DFT results

hybrid DFT (HSE06) predicts that CuNi<sub>2</sub>Al<sub>3</sub> (space group P4/mmm) has a density of states within about 0.2 eV of the Fermi level of 0.226 states/eV per atom. rev-vdW-DF2 predicts that the (010) surface of Ti2Pt3 (space group Cmcm) (7.1 Å film) has a density of states within about 0.2 eV of the Fermi level of 0.656 states/eV per atom. DFT (PBEsol) gives RbK3N4F2 (space group Cm) (pressure: 10 GPa) a density of states within about 0.2 eV of the Fermi level of 0.350 states/eV per atom. vdW-DF-C09 predicts that Fe2Pt2Al (space group C2/m) has a density of states within about 0.2 eV of the Fermi level of 0.725 states/eV per atom, a spin polarisation near the Fermi level of -45.89 % and a largest spin moment on one atom of 2.627 μB. DFT-LDA predicts that a (110)-oriented surface of RhIn<sub>2</sub> (space group Fm-3m) (11.1 Å thin film) has a density of states within about 0.2 eV of the Fermi level of 0.507 states/eV per atom. DFT-LDA gives Ta5V2 (space group R-3m) a density of states within about 0.2 eV of the Fermi level of 1.394 states/eV per atom. WC predicts that the (11-20) surface of Pt2PdNi3 (space group P3m1) (4.0 Å film) has a density of states within about 0.2 eV of the Fermi level of 1.737 states/eV per atom, a spin polarisation near the Fermi level of -71.40 % and a largest spin moment on one atom of 0.979 μB. PBEsol+SOC gives CaFe2Si2 (space group I4/mmm) (-3% uniaxial strain along [001]) a density of states within about 0.2 eV of the Fermi level of 0.878 states/eV per atom and a largest spin moment on one atom of 0.003 μB.